First-principles data

- Ir4N [No. 221]: LAK volume of the unit cell (Z = 1) 68.81 Å³
- Zr3Se2 [No. 139]: GFN1-xTB (tight binding) (remark: doubtful: it relaxed to a cell whose proportions differ from the given one's by over 8%) volume of the unit cell 243.0 Å³, number of atoms in the cell 10